Simulation summary

orthorhombic BaGeO₃; DFT (r2SCAN); shear modulus: 26 GPa; Young's modulus: 68 GPa
monolayer HfSe2 on RuO2(110); r2SCAN+rVV10; unrelaxed work of separation: 0.341 J/m²; spacing: 2.365 Å; work function of the contact: 5.462 eV; change of vacuum level on adding the sheet: 0.037 eV
Ni₁₄RhAu (Amm2, no. 38); DFT (r2SCAN); sizes of spin moments (with spin-orbit coupling, Rh): 0.65 μB; net spin moment (with spin-orbit coupling): 11.31 μB per formula unit
ScFe3 (R-3m); DFT (r2SCAN); shear modulus: 64.8 GPa; Young's modulus: 165 GPa; Poisson ratio: 0.27; density: 6.19 g/cm³; hydrostatic bulk modulus: 121 GPa; universal anisotropy index: 0.11
Sr2ZnTeS5 (Cmc21); DFT (r2SCAN); band centre from the valence band top (filled shells, S 3p): -2.25 eV
Y₂Pt₃AgSn₄ (P4̄m2, no. 115); DFT (r2SCAN); field gradient Vzz (Y): 3.34 ×10²¹ V/m²; field gradient's asymmetry (Y): 0.13; field gradient's asymmetry (Ag): 0.00
ZrMo₂O₈ (Pmn2₁, no. 31); DFT (r2SCAN); rms displacement along one axis at 0 K (Zr): 0.036 Å; rms displacement along one axis at 0 K (Mo): 0.038 Å; rms displacement along one axis at 0 K (O): 0.071 Å
Cs3Pr2PmS6 (C2/m), Pr on Cs's site, site 2a at 0 0 0; r2SCAN+rVV10 with HSE06 band edges (remark: further charges may be stable); zero phonon line (hole capture at charge +1): 2.45 eV; relaxation energy (hole capture at charge +1): 0.50 eV; mean phonon energy (hole capture at charge +1): 23 meV; lower bound on the Huang Rhys factor (hole capture at charge +1): 21.5; classical barrier to nonradiative capture (hole capture at charge +1): 1.89 eV; emission peak if radiative (hole capture at charge +1): 1.95 eV
Pd₆Au₅Bi (Immm, no. 71); DFT (r2SCAN); electrons per atom (filled shells, Bi 6p): 3.0; band centre from the Fermi level (filled shells, Bi 6p): -4.58 eV
KPtPaSe₃ (Cmcm, no. 63); r2SCAN+rVV10 shifted to the HSE06 gap; refractive index at 589 nm (along a): 3.35; refractive index at 589 nm (along b): 2.99; refractive index at 589 nm (along c): 5.13
Sr5AuZn2 (I4/mcm); DFT (r2SCAN); electrons per atom (filled shells, Au 5d): 9.9; band centre from the Fermi level (filled shells, Au 5d): -4.45 eV; electrons per atom (filled shells, Zn 3d): 10; band centre from the Fermi level (filled shells, Zn 3d): -7.31 eV
Y₄IrCl₅ (C2/m, no. 12); r2SCAN+rVV10; mean Bader charge (Y): 1.78 e; mean Bader charge (Ir): -2.99 e; mean Bader charge (Cl): -0.83 e
Ti₃CdN (Pm3̄m, no. 221); DFT (PBEsol); bulk modulus: 170 GPa
NiCuIn4 (I422); PET-OMat-S (machine-learned potential); formation energy: -0.1 eV per atom
KBaSeCl (P4/mmm, no. 123); DFT (r2SCAN); lowest optical phonon at the zone centre (negative if imaginary): 60.72 cm⁻¹; mean lattice thermal conductivity at 300 K: 3.761 W/(m K); lattice thermal conductivity across the c axis at 300 K: 4.081 W/(m K); mean lattice thermal conductivity at 300 K with a single isotope of each element: 3.811 W/(m K)
LaMgAu4Al2 (R-3m); DFT (r2SCAN); elastic constant (C11): 165 GPa; elastic constant (C12): 80.3 GPa; elastic constant (C13): 73.7 GPa; elastic constant (C33): 117 GPa; elastic constant (C44): 40.4 GPa; elastic constant (C14): -16.0 GPa
ZrAgAl (P6̄m2, no. 187); DFT (r2SCAN); lowest optical phonon at the zone centre (negative if imaginary): 109.2 cm⁻¹
Ca₂PdGa (R3m, no. 160); r2SCAN+rVV10; plasma frequency: 4.49 eV; rms Fermi velocity: 5.60 ×10⁵ m/s; resistivity times mean free path: 15.1 ×10⁻¹⁶ Ω m²; lowest plasma frequency: 4.23 eV; highest plasma frequency: 4.61 eV; resistivity times mean free path along best axis: 14.5 ×10⁻¹⁶ Ω m²
cubic InAs (110)/cubic GaSb (110) interface; r2SCAN+rVV10 with dielectric-dependent hybrid r2SCAN band edges; valence offset (film less substrate): -0.58 eV; vs lab value: the interface of GaSb with InAs: valence band offset 0.51 eV (GaSb's edge is the higher, broken-gap lineup; from measured gap break plus InAs gap)
TbAsO₄ (I4₁/amd, no. 141); DFT (r2SCAN); mean Bader charge (Tb): 2.31 e; mean Bader charge (As): 2.85 e; mean Bader charge (O): -1.29 e
C₉H₁₃Cl₂N₃O₄PtS (P1̄, no. 2); r2SCAN + spin-orbit coupling; valence spin splitting: 0.00 meV; valence spin splitting coefficient α: 0.00 eV Å; conduction spin splitting: 0.00 meV; conduction spin splitting coefficient α: 0.00 eV Å
amorphous Pb40Te60 oxide; r2SCAN+rVV10 (remark: a learned potential made the glass); density: 6.66 g/cm³
Cd₄ZnHgSe₆ (P1, no. 1); DFT (PBEsol); volume: 27 Å³ per atom
Mn₂ZrSnO₆ (R3, no. 146); r2SCAN+U; field gradient Vzz (Zr): 1.70 ×10²¹ V/m²; field gradient's asymmetry (Zr): 0.00; quadrupole coupling size (Zr): 7.25 MHz; highest NQR line (Zr): 2.17 MHz; field gradient Vzz (Sn): 1.55 ×10²¹ V/m²; field gradient's asymmetry (Sn): 0.00